{"compound": "SnGeSeTe", "space_group": "P4mm", "method": "PBEsol", "unit cell volume (4 atoms) [Å³]": 107.8}
{"compound": "Cd2HgTe2S", "space_group": "Cmc2_1", "method": "r²SCAN+rVV10", "unit cell volume (24 atoms) [Å³]": 749.0}
{"compound": "Ga5As4Sb", "space_group": "I-4m2", "method": "LDA", "unit cell volume [Å³]": 462.4, "number of atoms in the cell": 20, "volume per atom [Å³]": 23.12}
{"compound": "InCu4B6Se6", "space_group": "R-3", "method": "r²SCANh", "unit cell volume (hexagonal axes, Z = 6) [Å³]": 1925}
{"compound": "KSbO3", "space_group": "R-3", "method": "LAK", "unit cell volume (hexagonal axes) [Å³]": 462.9, "number of formula units Z": 6, "volume per atom [Å³]": 15.43}
{"compound": "Pd2VTa", "space_group": "P4mm", "method": "r²SCAN+SOC", "unit cell volume [Å³]": 61.06, "number of atoms in the cell": 4}
{"compound": "GeTiO4", "space_group": "Pmmm", "method": "PBEsol", "unit cell volume (12 atoms) [Å³]": 119.1}
{"compound": "Os3FeTa12", "space_group": "I4/mmm", "method": "PBEsol", "unit cell volume [Å³]": 526.7, "number of formula units Z": 2, "volume per atom [Å³]": 16.46}
{"compound": "PtRaBr6", "space_group": "R-3m", "method": "PET-MAD-S 1.6 (machine-learned potential)", "unit cell volume (hexagonal axes) [Å³]": 779.2, "number of atoms in the cell": 24, "volume per atom [Å³]": 32.47}
{"compound": "Ga2PSb", "space_group": "R3m", "method": "HSE06", "unit cell volume (hexagonal axes) [Å³]": 587.8, "number of formula units Z": 6}
{"compound": "Sn2PbBaO6", "space_group": "Pm", "method": "PBEsol", "unit cell volume [Å³]": 139.7, "number of formula units Z": 1, "volume per atom [Å³]": 13.97}
{"compound": "Cd2Na", "space_group": "I4/mmm", "method": "r²SCAN", "unit cell volume [Å³]": 139.0, "number of formula units Z": 2, "volume per atom [Å³]": 23.17}
{"compound": "In2PAs", "space_group": "Pmm2", "method": "PBE", "unit cell volume [Å³]": 336.0, "number of atoms in the cell": 12}
{"compound": "TlNaAs", "space_group": "C2/m", "method": "r²SCAN", "unit cell volume (Z = 4) [Å³]": 316.1}
{"compound": "TiCl4", "space_group": "P2/c", "method": "LDA", "unit cell volume (10 atoms) [Å³]": 223.1}
{"compound": "SnSi3", "space_group": "R-3m", "method": "GFN1-xTB (tight binding)", "unit cell volume (hexagonal axes) [Å³]": 302.9, "number of atoms in the cell": 12}
{"compound": "GaCsSe2", "space_group": "C2/c", "method": "HSE06", "unit cell volume (16 atoms) [Å³]": 574.8}
{"compound": "LiCNi3", "space_group": "Pm-3m", "method": "PBE", "unit cell volume [Å³]": 53.08, "number of atoms in the cell": 5}
{"compound": "Ge5C3", "space_group": "P-43m", "method": "PBEsol", "unit cell volume [Å³]": 114.4, "number of formula units Z": 1}
{"compound": "Nowotny–Juza ZnLiN", "method": "WC", "unit cell volume [Å³]": 115.8, "number of formula units Z": 4, "volume per atom [Å³]": 9.651}
{"compound": "ScIn3O6", "space_group": "R3", "method": "PBE", "unit cell volume (hexagonal axes) [Å³]": 385.5, "number of atoms in the cell": 30}
{"compound": "CuNiNa2As2", "space_group": "P-6m2", "method": "SevenNet-l3i5 (machine-learned potential)", "unit cell volume [Å³]": 119.5, "number of formula units Z": 1}
{"compound": "Ta2AmRb2O7", "space_group": "I4/mmm", "method": "r²SCAN", "unit cell volume (Z = 2) [Å³]": 361.4}
{"compound": "Y2Co8GaAl", "space_group": "Cmmm", "method": "PET-OMat-S (machine-learned potential)", "unit cell volume [Å³]": 342.4, "number of atoms in the cell": 24}